HSE06 + SOC run on Rh2O3(II)-type Ga2O3, conduction electrons finished: S (900 K, doping 1e+18 cm⁻³) = -457 μV/K, S (900 K, doping 1e+19 cm⁻³) = -263 μV/K, S (900 K, doping 1e+20 cm⁻³) = -100 μV/K
HSE06 + SOC run on Ba3V2Se8 (R-3m, #166), holes finished: S (900 K, doping 1e+18 cm⁻³) = 618 μV/K, S (900 K, doping 1e+19 cm⁻³) = 421 μV/K, S (900 K, doping 1e+20 cm⁻³) = 233 μV/K, S (900 K, doping 1e+21 cm⁻³) = 111 μV/K
HSE06 + SOC run on La5GaSe8 (I-4, #82), conduction electrons finished: S (900 K, doping 1e+18 cm⁻³) = -634 μV/K, S (900 K, doping 1e+19 cm⁻³) = -438 μV/K, S (900 K, doping 1e+20 cm⁻³) = -257 μV/K, S (900 K, doping 1e+21 cm⁻³) = -143 μV/K
r²SCAN + SOC run on BiPdSbO6 (P312, #149), conduction electrons (remark: The undoped crystal's own electrons and holes change the coefficient by 10 μV/K or more up to 10¹⁸ per cm³ at 900 K, and the second set's often at heavier doping and lower temperature too. Those values hang on the gap, and on giving electrons and holes the same relaxation time. r2SCAN usually makes a gap too narrow. HSE06 gives these bands a gap of 1.62 eV) finished: S (900 K, doping 1e+18 cm⁻³) = -477 μV/K, S (900 K, doping 1e+19 cm⁻³) = -381 μV/K, S (900 K, doping 1e+20 cm⁻³) = -202 μV/K, S (900 K, doping 1e+21 cm⁻³) = -101 μV/K
HSE06 + SOC run on BaZnOS (Cmcm, #63), conduction electrons finished: S (900 K, doping 1e+18 cm⁻³) = -556 μV/K, S (900 K, doping 1e+19 cm⁻³) = -359 μV/K, S (900 K, doping 1e+20 cm⁻³) = -178 μV/K
HSE06 + SOC run on Ag2SnTeS2 (Cmc21), electrons finished: S (900 K, doping 1e+18 cm⁻³) = -403 μV/K, S (900 K, doping 1e+19 cm⁻³) = -218 μV/K, S (900 K, doping 1e+20 cm⁻³) = -93 μV/K
HSE06 + SOC run on ordered Ga0.5Al0.5N (Pmc21, #26), conduction electrons finished: S (900 K, doping 1e+18 cm⁻³) = -466 μV/K, S (900 K, doping 1e+19 cm⁻³) = -272 μV/K, S (900 K, doping 1e+20 cm⁻³) = -106 μV/K
HSE06 + SOC run on Ca5Si2N6 (C2/c, #15), holes finished: S (900 K, doping 1e+18 cm⁻³) = 701 μV/K, S (900 K, doping 1e+19 cm⁻³) = 503 μV/K, S (900 K, doping 1e+20 cm⁻³) = 307 μV/K, S (900 K, doping 1e+21 cm⁻³) = 128 μV/K
r²SCAN + SOC run on Rb2PdC2 (P-3m1), electrons finished: S (900 K, doping 1e+18 cm⁻³) = -660 μV/K, S (900 K, doping 1e+19 cm⁻³) = -462 μV/K, S (900 K, doping 1e+20 cm⁻³) = -268 μV/K, S (900 K, doping 1e+21 cm⁻³) = -98 μV/K
r²SCAN + SOC run on Ba3P4 (Fdd2), holes (remark: The undoped crystal's own electrons and holes change the coefficient by 10 μV/K or more up to 10¹⁸ per cm³ at 600 K and up to 10¹⁹ at 900 K, and the second set's often at heavier doping and lower temperature too. Those values, of which some even have their sign reversed, hang on the gap, and on giving electrons and holes the same relaxation time. r2SCAN usually makes a gap too narrow. HSE06 gives these bands a gap of 1.09 eV) finished: S (900 K, doping 1e+18 cm⁻³) = -108 μV/K, S (900 K, doping 1e+19 cm⁻³) = 364 μV/K, S (900 K, doping 1e+20 cm⁻³) = 305 μV/K, S (900 K, doping 1e+21 cm⁻³) = 147 μV/K
r²SCAN + SOC run on Ba2SrSnO (Imma), electrons (remark: The undoped crystal's own electrons and holes change the coefficient by 10 μV/K or more up to 10¹⁹ per cm³ at 300 K, up to 10²⁰ at 600 K and up to 10²⁰ at 900 K, and the second set's often at heavier doping and lower temperature too. Those values, of which some even have their sign reversed, hang on the overlap, and on giving electrons and holes the same relaxation time. r2SCAN can close a real gap. HSE06 gives these bands no gap) finished: S (900 K, doping 1e+18 cm⁻³) = 9 μV/K, S (900 K, doping 1e+19 cm⁻³) = -4 μV/K, S (900 K, doping 1e+20 cm⁻³) = -93 μV/K, S (900 K, doping 1e+21 cm⁻³) = -99 μV/K
HSE06 + SOC run on koettigite (Zn3(AsO4)2·8H2O), conduction electrons finished: S (900 K, doping 1e+18 cm⁻³) = -531 μV/K, S (900 K, doping 1e+19 cm⁻³) = -334 μV/K, S (900 K, doping 1e+20 cm⁻³) = -153 μV/K
r²SCAN + SOC run on ordered CuIn0.5Al0.5Te2 (I-42m, #121), conduction electrons (remark: The undoped crystal's own electrons and holes change the coefficient by 10 μV/K or more up to 10¹⁸ per cm³ at 600 K and up to 10¹⁹ at 900 K, and the second set's often at heavier doping and lower temperature too. Those values hang on the gap, and on giving electrons and holes the same relaxation time. r2SCAN usually makes a gap too narrow. HSE06 gives these bands a gap of 1.00 eV) finished: S (900 K, doping 1e+18 cm⁻³) = -212 μV/K, S (900 K, doping 1e+19 cm⁻³) = -317 μV/K, S (900 K, doping 1e+20 cm⁻³) = -171 μV/K, S (900 K, doping 1e+21 cm⁻³) = -74 μV/K
HSE06 + SOC run on beta-CuI (P-3m1, #164), holes finished: S (900 K, doping 1e+18 cm⁻³) = 636 μV/K, S (900 K, doping 1e+19 cm⁻³) = 438 μV/K, S (900 K, doping 1e+20 cm⁻³) = 252 μV/K, S (900 K, doping 1e+21 cm⁻³) = 119 μV/K
r²SCAN + SOC run on bridgmanite (MgSiO3), conduction electrons finished: S (900 K, doping 1e+18 cm⁻³) = -534 μV/K, S (900 K, doping 1e+19 cm⁻³) = -338 μV/K, S (900 K, doping 1e+20 cm⁻³) = -156 μV/K
HSE06 + SOC run on SrGa2Te4 (Cccm, #66), conduction electrons finished: S (900 K, doping 1e+18 cm⁻³) = -434 μV/K, S (900 K, doping 1e+19 cm⁻³) = -258 μV/K, S (900 K, doping 1e+20 cm⁻³) = -98 μV/K